First-principles data

At the r²SCAN level, Al1 Au4 Mg2 Y1 in R3̄m shows a bulk modulus of 95 GPa.
According to PET-OMat-S+D3(BJ) (machine-learned potential), Ag2 Mg1 Si1 Te4 in I4̄2m has a bulk modulus of 44 GPa.